Computed values

Formula	Symmetry	Case	Functional	Remark	Heat of formation [eV atom⁻¹]	measured
Sn₂TiS₂Se₄	P3m1	-	rMS-RPBEl	doubtful: it includes the strain energy of another functional's geometry	-0.53	-
tantalum dioxide (TaO₂)	P3̄c1	spin-paired calculation	DFT-r2SCAN	-	-2.84	-
LiOH	P4/nmm	-	PBE+D3	-	-1.61	formation enthalpy = -487.5 kJ/mol, or -1.684 eV/atom (298 K, reaction-solution calorimetry)
Nb₉VO₂₅	P4/n	-	r2SCAN+rVV10	-	-2.90	-
Ag₆BiSbTe₄Se₄	P1	-	DFT (LDA)	doubtful: it includes the strain energy of another functional's geometry	0.12	-
TiAu₂In	P4/mmm	-	DFT-HSE06	-	-0.34	-
PdSc2NpO8	Cmmm	-	DFT-r2SCAN	-	-2.69	-
ZnGa₂GeN₄	Pc	-	DFT-r2SCAN	-	-0.49	-
Ca₂YSbO₆	R3	-	DFT-r2SCAN	-	-2.92	-
Pd₂CuZn₃Al₃	P6̄2m	-	DFT-r2SCAN	-	-0.40	-
Sr3Bi2Se6	R-3m	-	MACE-MPA-0+D3(BJ) (machine-learned potential)	-	-1.36	-
Mn₅Si	Cmmm	-	vdW-DF-cx	doubtful: it includes the strain energy of another functional's geometry	-0.21	-
Sc₆PdAl₅	Cmmm	-	DFT-r2SCAN	-	-0.52	-
LiCuAlGaSe₄	Aem2	-	PBEsol+D3(BJ)	doubtful: it includes the strain energy of another functional's geometry	-0.68	-
LiAlSi2As4	I-4	-	DFT-r2SCAN	-	-0.36	-
ScTiGa₆	P4/mmm	-	DFT-r2SCAN	-	-0.42	-
NaCu₃S₂	P3̄m1	-	DFT (LDA)	doubtful: it relaxed to a cell whose proportions differ from the given one's by over 8%	-0.35	-
SrCa₂V₂O₈	C2/m	-	DFT-r2SCAN	-	-3.12	-
Ti₂TaCN₂	Imm2	-	DFT-r2SCAN	-	-1.49	-
BaCu₂O₂	I4₁/amd	-	MACE-MPA-0 (machine-learned potential)	-	-1.43	-
AcOAt	P4/nmm	-	r2SCAN+rVV10	-	-2.97	-
magnesium hafnate (MgHfO₃)	R3̄	-	RPA@r2SCAN	-	-3.43	-
Sr₃Ag₂Sn₃	Cmcm	-	DFT-r2SCAN	-	-0.60	-
Sr₂Ag₁₂Al₅	R3̄m	-	DFT-r2SCAN	-	-0.18	-
CdMg₄Se₃Te₂	Cm	-	DFT-r2SCAN	-	-1.18	-
Ho₂Co₃Si₅	C2/c	-	DFT-r2SCAN	-	-0.73	-
SrHg₃Ti₄O₁₂	R3	-	DFT-r2SCAN	-	-2.42	-
C₁₆H₁₄N₃O₄Re	P2₁	-	r2SCAN+rVV10	-	-0.20	-
Y₃C₂	C2/m	-	DFT-r2SCAN	-	-0.41	-
Ge₂Po₃O₁₀	P1̄	-	DFT-HSE06	-	-1.17	-
Ba₃Nb₂S₇	I4/mmm	-	r2SCAN+rVV10	-	-1.87	-
AlNb₃O₆	R3m	-	DFT-r2SCAN	-	-2.69	-